Simulation summary

Task: estimate the HSEsol result for Be2AgBS4 (I-42m).
Answer: cell volume 239.2 Å³, number of atoms in the cell 16 and volume per atom 14.95 Å³

Task: estimate the DFT-r2SCAN result for ordered Ge0.5Si0.5PH (Cm).
Answer: cell volume (12 atoms) 210.4 Å³

Q: What does DFT-PBE give for SnGe3 (Pmn21)?
A: The cell volume is 214.3 Å³ and the number of formula units Z is 2.

Q: What does DFT-PBE give for AlGaInN3 (Cm)?
A: The cell volume is 304.8 Å³ and the number of formula units Z is 4.

Q: What does SCAN give for rock-salt lithium chloride (Fm-3m)?
A: The cell volume is 130.0 Å³, the number of atoms in the cell is 8 and the volume per atom is 16.25 Å³.

Task: estimate the DFT-PBEsol result for Nb2S5 (C2/m).
Answer: cell volume 341.7 Å³, number of atoms in the cell 14 and volume per atom 24.41 Å³

Q: What does SevenNet-l3i5 (machine-learned potential) give for AuAg3In (R3m)?
A: The cell volume (hexagonal axes) is 288.3 Å³ and the number of formula units Z is 3.

Task: estimate the r²SCAN+rVV10 result for Sc3Si4Bi3 (P4/mmm).
Answer: cell volume 218.7 Å³ and number of atoms in the cell 10

Task: estimate the PET-OMat-S (machine-learned potential) result for silver indium ditelluride (I-42d).
Answer: cell volume 561.3 Å³ and number of atoms in the cell 16

Q: What does DFT-PBE give for Cd2SeTe (P-4m2)?
A: The cell volume is 132.1 Å³, the number of formula units Z is 1 and the volume per atom is 33.02 Å³.

Task: estimate the PET-MAD-S 1.6 (machine-learned potential) result for InYN2 (P4/mmm).
Answer: cell volume (4 atoms) 54.97 Å³

Q: What does r²SCAN+rVV10 give for Bi6GaSr11Sb3 (Iba2)?
A: The cell volume (Z = 4) is 2931 Å³.

Task: estimate the DFT-PBE result for GaZn3 (Immm).
Answer: cell volume 132.3 Å³ and number of formula units Z 2

Task: estimate the DFT-r2SCAN result for VRh3 (Pm-3m).
Answer: cell volume (4 atoms) 53.76 Å³

Task: estimate the DFT-r2SCAN result for ZnPtCa2 (P21/m).
Answer: cell volume (Z = 2) 194.8 Å³ and volume per atom 24.35 Å³

Q: What does SevenNet-l3i5 (machine-learned potential) give for NbTiO4 (I-4m2)?
A: The cell volume (12 atoms) is 152.5 Å³.